In3VO4 [Imm2, #44] was studied in SG4, where its cell volume V equals 283.4 Å³, its number of atoms in the cell equals 16 and its volume per atom equals 17.71 Å³. Ga3Al3P5As [P3m1] was studied in PET-MAD-S 1.6 (machine-learned potential), where its cell volume V (Z = 1) equals 249.8 Å³. Within r²SCAN, YNb3O6 [P6_322, #182] is found to have a cell volume V (20 atoms) of 255.2 Å³ and a volume per atom of 12.76 Å³. Within GGA-PBE, ZnS [P6_3/mmc, #194] is found to have a cell volume V of 67.30 Å³ and a number of atoms in the cell of 4. Within r²SCAN, BaCa2As2 [P-3m1] is found to have a cell volume V (5 atoms) of 165.1 Å³ and a volume per atom of 33.02 Å³. Within HSEsol, Pt7Zn2 [P-31m] is found to have a cell volume V (9 atoms) of 129.9 Å³. TiNi [Pnma, #62] was studied in PET-OMat-S (machine-learned potential), where its cell volume V (8 atoms) equals 109.7 Å³. RbLaGe2O6 [P4/mmm] was studied in GGA-PBEsol, where its cell volume V (Z = 1) equals 113.4 Å³.